Computed values

With DFT (r2SCAN), we obtain for AlGa4Ir [I4/mcm, no. 140] an elastic shear modulus of 38.6 GPa, an E of 104 GPa, a ν of 0.34, a ρ of 8.30 g/cm3, a B of 107 GPa and an elastic anisotropy index Aᵁ of 2.6.

Calculations on ZnO (-0.8% biaxial strain in the (11-20) plane) with DFT (r2SCAN) yield a total energy per atom referenced to zero strain of 0.759 meV per atom and a mean biaxial stress (tension positive) of -1.449 GPa.